Computed values

Task: estimate the DFT (r2SCAN) result for U$_2$O$_2$Te(101) surface [#139] (3.7 Å film) (remark: doubtful: it includes the strain energy of another functional's geometry).
Answer: surface energy 0.85 J/m2

Q: What does DFT (r2SCAN) give for lutetium(III) fluoride [#164]?
A: The volume is 13.8 Å³/atom.

Task: estimate the r2SCAN+rVV10 result for C2H8N6O2 [Pna21].
Answer: electron density of states mass 3.8 m_e, effective density of conduction states at 300 K 1.9e+20 per cm³, distance to the next conduction band 0.00 eV, hole mass 17 m_e, hole density of states mass 17 m_e and effective density of valence states at 300 K 1.8e+21 per cm³

Task: estimate the r2SCAN+rVV10 with HSE06 band edges result for Li on Cd's site in MgCdSe2 [P3m1] (in the growth that favours it most).
Answer: formation energy with Fermi level in mid gap 0.30 eV

Task: estimate the DFT (r2SCAN) result for TlTaWO6 [Ima2] (at 300 K).
Answer: cubic forces at classical thermal displacements percent of harmonic 13, four phonon percent of heat carrying phonons scattering 14 and tunnelling percent of conductivity 33

Task: estimate the DFT (r2SCAN) result for PtCuAgAu [P4mm].
Answer: interband ε2 (0.5 eV) 31, interband ε2 (0.75 eV) 48, interband ε2 (1 eV) 32, interband ε2 (1.25 eV) 25, interband ε2 (1.5 eV) 19 and interband ε2 (2 eV) 16

Q: What does DFT (r2SCAN) give for Pd$_2$Hf$_2$Sc [#127]?
A: The electrons per atom (filled shells, Sc 3d) is 1.7, the band centre from the Fermi level (filled shells, Sc 3d) is -1.35 eV, the electrons per atom (filled shells, Hf 5d) is 3.0, the band centre from the Fermi level (filled shells, Hf 5d) is -2.15 eV, the electrons per atom (filled shells, Pd 4d) is 9.1 and the band centre from the Fermi level (filled shells, Pd 4d) is -4.00 eV.

Task: estimate the HISS+SOC result for La2SSeH2 [P-3m1] (on the lattice of Y2SSeH2).
Answer: computed band gap 3.33 eV

Q: What does DFT (r2SCAN) give for InCo$_8$Hf$_3$ [#156]?
A: The mean Bader charge (Hf) is 1.47 e, the mean Bader charge (Co) is -0.56 e and the mean Bader charge (In) is 0.09 e.

Task: estimate the DFT (r2SCAN) result for Ba2Co2As2N [P-1].
Answer: quadrupole coupling size (Co) 46.5 MHz, highest NQR line (Co) 9.88 MHz, field gradient Vzz (As) 5.95 ×10²¹ V/m², field gradient's asymmetry (As) 0.87, quadrupole coupling size (As) 44.7 MHz and highest NQR line (As) 25.0 MHz

Q: What does DFT (r2SCAN) give for GaNi$_4$Y [#65]?
A: The absorption of a small sphere in water (400 to 700 nm) is 20 μm²/μm³ and the absorption of a small sphere in water (700 to 1350 nm) is 4.4 μm²/μm³.

Q: What does DFT-PBEsol give for a substitutional I impurity at the Cl site ($\mathrm{I_{Cl}}$) in WLuO$_4$Cl [#2] (1 in 4)?
A: The lattice constant a is 6.114 Å, the lattice constant b is 6.690 Å, the lattice constant c is 6.757 Å, the mean distance from the doped site to its 2 nearest neighbours is 2.989 Å and the change in volume per atom is 1.076 %.

Q: What does DFT (r2SCAN) give for NiAs-type nickel sulphide?
A: The cohesive energy is 4.27 eV per atom.
In experiments on NiS (millerite, R3m), the cohesive energy is 4.12 eV per atom.

Q: What does hybrid DFT (HSE06) give for PbSrSe$_2$(11$\bar{2}$0) surface [#166] (8.7 Å film)?
A: The surface electron affinity is 2.25 eV.

Task: estimate the r2SCAN+U result for NiGdKO$_3$ [#63].
Answer: quadrupole coupling size (Gd) 648 MHz, highest NQR line (Gd) 343 MHz, field gradient Vzz (Ni) -14.3 ×10²¹ V/m², field gradient's asymmetry (Ni) 0.33, quadrupole coupling size (Ni) 56.2 MHz and highest NQR line (Ni) 28.6 MHz

Task: estimate the DFT (r2SCAN) result for Ni$_3$Er$_2$B$_6$ [#65].
Answer: absorption of a small sphere in water (400 to 700 nm) 19 μm²/μm³ and absorption of a small sphere in water (700 to 1350 nm) 4.5 μm²/μm³